Crystal	Space group	System	Functional	Remark	Result	experimental value
As2 Ga5 P2 Sb1	R3m	under 6 GPa pressure	optB88-vdW	doubtful: the gap is so narrow that the bands may be crossed or inverted	calculated minimum vertical band gap 0.086 eV	-
paraelectric SbSI	Pnma	-	DFT-LDA	of the electrons alone, at long wavelengths	index of refraction 3.48; birefringence 0.864	SbSI (phase not stated): refractive index = 3.63 (single crystal, at 633 nm, middle principal value)
Mn1 Sn1	P6/mmm	-	r2SCAN meta-GGA	-	ρλ figure of merit along the worst transport axis 33.4 ×10⁻¹⁶ Ω m²	-
In6Ga2SeS7	P1	-	r2SCAN+rVV10	-	maximum acousto-optic figure of merit M$_{2}$ for longitudinal waves 295.49 10⁻¹⁵ s³/kg; largest Brillouin scattering figure of merit n⁷p²/ρv 4290 10⁻⁹ m² s/kg; dn_avg/dP 80.23 10⁻³ per GPa; maximum stress-optic coefficient 28.89 per TPa	-
Ni1 Pt1	Pmmn	-	r2SCAN meta-GGA	-	J$_{s}$ 0.56 T; spin polarization at E$_{F}$ -74 %	Ni1 Pt1 (disordered, Fm-3m): saturation moment per atom = 0.25 μB (disordered, vibrating sample magnetometer)
Ca8Ti15GeO40	Cm	-	r2SCANh	-	net spin moment 0.00 μ_B/atom	-
TiNiGe	P-62m	Zn substituting for Ni, 11.1% Zn	HSE06 hybrid DFT	doubtful: the average over energy may be far from the value at the Fermi level itself, and can even change the other way	density of states within about 0.4 eV of the Fermi energy 0.356 states/eV per atom	-
Mo1 Ru1 Ta1 V1	P4mm	(100) plane strained biaxially by +1%	DFT (PBEsol)	-	lowest zone-centre optic mode frequency (negative when imaginary) 120.1 cm⁻¹	-
Li4Be3(PO4)3Br	P-43n	-	HSE06 hybrid DFT	-	calculated band-gap energy 7.51 eV	-
Ca1 Ga2 Ir2 Mg1	P$\bar{3}$m1	-	r2SCAN meta-GGA	-	real part of the dielectric function at 633 nm -8.0; ε$_{2}$ at 633 nm 17	-
zincblende InP	F$\bar{4}$3m	magnesium–phosphorus defect pair (Mg$_{\mathrm{In}}$–P$_{\mathrm{In}}$)	HSE06 hybrid DFT	shallow levels aren't counted	maximum stable defect charge q 1 e; most negative stable charge state -1 e	-
Ga1 Sb3 Sr3	Cmce	-	HSE06 hybrid DFT	-	calculated band-gap energy 0.56 eV	-
β-Si$_{3}$N$_{4}$	-	phosphorus–phosphorus defect pair (P$_{\mathrm{Si}}$–P$_{\mathrm{Si}}$)	HSE06 hybrid DFT	some electrons of P_Si–P_Si(-4) may be the host's own; P_Si–P_Si(-4) may not be converged	metastable (3-/4-) CTL above the VBM 4.86 eV; metastable (3-/4-) CTL below the CBM 0.91 eV	-
As2 Co1 Hf6	P$\bar{6}$2m	-	r2SCAN meta-GGA	-	density of states at the Fermi level with spin-orbit coupling 0.55 per eV per atom	-
Ge1 Hf2 O8 Si1	C2/m	-	r2SCAN meta-GGA	-	static dielectric constant 21.9	-
Mg3 Pt4 Sc1	Pmma	-	r2SCAN meta-GGA	-	σ$_{abs}$/V for a small spherical nanoparticle in water at λ = 400–700 nm 22 μm²/μm³; σ$_{abs}$/V for a small spherical nanoparticle in water at λ = 700–1350 nm 4.0 μm²/μm³	-
La2 Sc1 Sn2	Immm	-	HSE06 hybrid DFT	-	lowest zone-centre optic mode frequency (negative when imaginary) 67.06 cm⁻¹	-
Al1 Ni2 Ru4 Si3 Ti2	I4mm	-	PET-OMat-S (machine-learned potential)	-	Hill shear modulus 88.47 GPa; Young's modulus (Voigt–Reuss–Hill average) 232.3 GPa; max. Γ phonon freq. (computed cell) 412.8 cm⁻¹; VRH Poisson's ratio 0.313; v$_{L}$ (polycrystal) 6.478 km/s; polycrystalline transverse sound velocity 3.381 km/s	-
Na1 S2 Tl3	P$\bar{4}$m2	-	HLE16	-	calculated minimum vertical band gap 0.616 eV	-
Cd2 O8 Pa1 Pu1	Cmmm	-	r2SCAN meta-GGA	-	net spin moment 0.00 μ_B/atom	-
Pt4 Sb4 Ti1 Zr2	I$\bar{4}$2m	-	r2SCAN meta-GGA	-	C$_{11}$ 183 GPa; C$_{12}$ 99.5 GPa; C$_{13}$ 97.3 GPa; C$_{33}$ 188 GPa; C$_{44}$ 58.1 GPa; C$_{66}$ 65.3 GPa	-
ε-HfH2	I4/mmm	-	r2SCAN meta-GGA	-	C$_{11}$ 249 GPa; C$_{12}$ 110 GPa; C$_{13}$ 123 GPa; C$_{33}$ 188 GPa; C$_{44}$ 39.4 GPa; C$_{66}$ 2.6 GPa	-
C$_{14}$H$_{9}$Cl$_{2}$N$_{3}$O$_{3}$S	P$\bar{1}$	-	r2SCAN+rVV10	-	energy above the convex hull 369 meV per atom; cohesive energy per atom 5.04 eV per atom; calculated density 1.72 g cm⁻³	-
B1 Ca1 Ir1	P$\bar{6}$m2	-	r2SCAN meta-GGA	-	formation energy per atom -0.61 eV per atom	-